Computed values

HSE predicts that tetragonal AlGeNdO6Sr in P4/n (remark: 4f levels left out) has a calculated band gap of 5.40 eV.
r²SCAN predicts that triclinic Ge2O7Pr2 in P1 (remark: 4f levels left out) has an energy above hull of 0.0 meV/atom and a density of 5.83 g/cm³.
r²SCAN gives amorphous SiO2/largely crystalline HfO2 with an oxide layer of 75% Mo and 25% Te (remark: a learned potential made the glass) a threshold shift of -0.479 V and an added thickness of 4.322 Å.
GGA-PBEsol predicts that orthorhombic Au5Ti in Cmmm has a formation energy of -0.19 eV per atom.
r²SCAN gives monoclinic CaN6Zr5 in C2/m an elastic constant (C11) of 448 GPa, an elastic constant (C12) of 119 GPa, an elastic constant (C13) of 137 GPa, an elastic constant (C22) of 457 GPa, an elastic constant (C23) of 140 GPa and an elastic constant (C33) of 430 GPa.
r²SCAN predicts that Ca2Ag3 in R-3m has a formation energy of -0.21 eV per atom.
r2SCAN+rVV10 predicts that monoclinic C8H10Br2MnN4O2 in C2/c (remark: without LO-TO splitting) has a highest zone-center phonon frequency of 3657 cm⁻¹.
r2SCAN+U+rVV10 gives trigonal H4Ni3O5 in P-3m1 an electron mass (in the ab plane) of 0.39 m_e and an electron mass (along c) of 0.42 m_e.
rVV10 gives the (0001) surface of Au2Sb in P63/mmc (4.3 Å film) (remark: doubtful) a density of states within about 0.2 eV of the Fermi level of 0.635 states/eV per atom.
r²SCAN predicts that rhombohedral MnSe6V3 in R3 has a field gradient Vzz (Mn) of 0.66 ×10²¹ V/m², a field gradient's asymmetry (Mn) of 0.00, a quadrupole coupling size (Mn) of 5.29 MHz and a highest NQR line (Mn) of 1.59 MHz.
r²SCAN gives the (10-11) face of rhombohedral Se2Y3 in R-3c (d_slab = 14.2 Å) a work function of 2.97 eV.
rSCAN gives trigonal As2Ba3S8 in P-3m1 a mean electron effective mass of 0.41 electron masses.
r²SCAN gives cubic Ba3PdSr in Pm-3m a field gradient Vzz (Ba) of -8.03 ×10²¹ V/m², a field gradient's asymmetry (Ba) of 0.00, a quadrupole coupling size (Ba) of 45.8 MHz, a highest NQR line (Ba) of 22.9 MHz, a field gradient Vzz (Sr) of 0.00 ×10²¹ V/m² and a field gradient Vzz (Pd) of 0.00 ×10²¹ V/m².
HSE gives the (011) face of orthorhombic K2SnCl4·H2O in Pnma (K-terminated, with ClH beneath, from the bulk band edges) a surface ionization energy of 6.14 eV.
r2SCAN+U predicts that CoF2 in P42/mnm has a field gradient Vzz (Co) of -9.80 ×10²¹ V/m², a field gradient's asymmetry (Co) of 0.03, a quadrupole coupling size (Co) of 99.5 MHz, a highest NQR line (Co) of 21.3 MHz, a field gradient Vzz (F) of -7.05 ×10²¹ V/m² and a field gradient's asymmetry (F) of 0.49.
r2SCAN+rVV10 gives tetragonal GeMgNa2Te4 in I-4 a net magnetic moment of 0.00 μB per atom.
r²SCAN predicts that Y2MgSnC in P4/mmm has a field gradient Vzz (Sn) of -4.04 ×10²¹ V/m², a field gradient's asymmetry (Sn) of 0.00, a field gradient Vzz (C) of 1.67 ×10²¹ V/m² and a field gradient's asymmetry (C) of 0.00.
r²SCAN predicts that orthorhombic MgS3Zn2 in Cmc21 (for T = 600 K) has a median free path (heat carriers) of 120 nm, a median speed (heat carriers) of 2.7 km/s and a median lifetime (heat carriers) of 41 ps.
HSE06 + SOC predicts that holes in triclinic barium hexafluoroantimonate (BaSb2F12) in P-1 (remark: The holes are so heavy that they may hop rather than move in bands, which the calculation assumes) has a Seebeck coefficient at 300 K (doping 1e+18 per cm³) of 809 μV/K, a Seebeck coefficient at 300 K (doping 1e+19 per cm³) of 611 μV/K, a Seebeck coefficient at 300 K (doping 1e+20 per cm³) of 413 μV/K and a Seebeck coefficient at 300 K (doping 1e+21 per cm³) of 217 μV/K.
r2SCAN+rVV10 predicts that C16H12N2O8 in P-1 has an energy above hull of 406 meV/atom, a cohesive energy of 5.08 eV/atom and a density of 1.67 g/cm³.
r²SCAN gives triclinic La3PdRu in P-1 a field gradient Vzz (Ru) of -18.9 ×10²¹ V/m², a field gradient's asymmetry (Ru) of 0.25, a quadrupole coupling size (Ru) of 210 MHz, a highest NQR line (Ru) of 62.3 MHz, a field gradient Vzz (Pd) of 9.13 ×10²¹ V/m² and a field gradient's asymmetry (Pd) of 0.80.
r2SCAN+rVV10 gives La2FeC in Immm an elastic constant (C11) of 199 GPa, an elastic constant (C12) of 11.1 GPa, an elastic constant (C13) of 15.8 GPa, an elastic constant (C22) of 95.8 GPa, an elastic constant (C23) of 22.0 GPa and an elastic constant (C33) of 52.7 GPa.
rMS-RPBEl predicts that IrCo3Ni4Ge4 in P3m1 (remark: doubtful: it includes the strain energy of another functional's geometry) has a formation energy of -0.20 eV per atom.
r²SCAN predicts that La2IrAu3Ge4 in P4mm has a resistivity at 300 K of 29.0 μΩ cm.
r²SCAN predicts that orthorhombic FeLa2O7Sb in Imma has a Neel temperature of 138 K, a mean field temperature of 296 K, a Curie Weiss temperature of -276 K, a magnon bandwidth of 33 meV, a fastest magnon speed of 17 km/s and a slowest magnon speed of 6.9 km/s.
HSE predicts that the (10-12) face of trigonal Be2MgN2 in P-3m1 (N-terminated, with Be beneath, from the bulk band edges) has a surface electron affinity of 0.13 eV.
r²SCAN gives orthorhombic BeHgS3Zn in Imm2 a lowest optical phonon at the zone centre (negative if imaginary) of 33.17 cm⁻¹, a mean electronic relative permittivity of 6.261 and a long-wavelength refractive index (mean over directions) of 2.502.
HSE predicts that hausmannite (manganese(II,III) oxide) has a calculated least direct gap of 2.79 eV.
r2SCAN+rVV10 shifted to the HSE06 gap gives monoclinic C7H14O6P2 in C2/c a refractive index at long wavelengths of 1.56, an electronic permittivity of 2.44, a refractive index at 589 nm of 1.57, a birefringence at long wavelengths of 0.030, a birefringence at 589 nm of 0.031 and a Abbe number of 77.
r²SCAN predicts that NiCN2 in P63/mmc (at 300 K) has a frequency below which heat is carried in 100 nm grains (50%) of 135 cm-1 and a frequency below which heat is carried in 100 nm grains (90%) of 250 cm-1.
r2SCAN+rVV10 gives orthorhombic Cd3MgRbSb3 in Pmm2 a quadrupole coupling size (Mg) of 5.19 MHz and a highest NQR line (Mg) of 1.45 MHz.
r2SCAN+rVV10 gives trigonal C3GePb8 in P3m1 (ε_biax = -1% in the (0001) plane) a density of states within about 0.4 eV of the Fermi level of 0.419 states/eV per atom and a mean in-plane stress, positive in tension of -0.980 GPa.